{"formula": "HfGe2SiO8", "sg": "Pmm2", "xc": "PBE+D3(BJ)", "unit-cell volume (Z = 1) [Å³]": 131.0}
{"formula": "MgLu2HfO6", "sg": "R3", "xc": "DFT-PBEsol", "unit cell volume (hexagonal axes) [Å³]": 369.6, "number of formula units Z": 3}
{"formula": "3R β-CuSCN", "sg": "R3m", "xc": "r²SCAN+D4", "volume of the unit cell (hexagonal axes) [Å³]": 200.2, "number of formula units Z": 3}
{"formula": "VZrGe", "sg": "I4/mmm", "xc": "DFT (r2SCAN)", "unit cell volume (12 atoms) [Å³]": 205.8}
{"formula": "Pt2Mo3Ta3", "sg": "R32", "xc": "SevenNet-l3i5 (machine-learned potential)", "cell volume V (hexagonal axes) [Å³]": 402.1, "number of formula units Z": 3, "volume per atom [Å³]": 16.75}
{"formula": "rock-salt YAs", "xc": "DFT-PBE", "conventional cell volume (Z = 4) [Å³]": 197.8, "volume per atom [Å³]": 24.73}
{"formula": "Ru6ZrSi5", "sg": "Cmmm", "xc": "HSE03", "volume of the conventional unit cell [Å³]": 311.9, "number of atoms in the cell": 24}
{"formula": "La2LiC3O9F", "sg": "P-6m2", "xc": "vdW-DF2", "cell volume V [Å³]": 202.0, "number of atoms in the cell": 16, "volume per atom [Å³]": 12.63}
{"formula": "Al3Rh", "sg": "Cmcm", "xc": "DFT (r2SCAN)", "volume of the unit cell (Z = 4) [Å³]": 236.8}
{"formula": "Nb3Mn2FeC", "sg": "Fd-3m", "xc": "DFT (r2SCAN)", "unit cell volume (112 atoms) [Å³]": 1542}
{"formula": "CrTiP3O12", "sg": "P1", "xc": "r²SCAN+U", "unit cell volume [Å³]": 435.9, "number of formula units Z": 2}
{"formula": "PbSbCl", "sg": "P3m1", "xc": "DFT-PBE", "volume of the unit cell [Å³]": 101.1, "number of atoms in the cell": 3}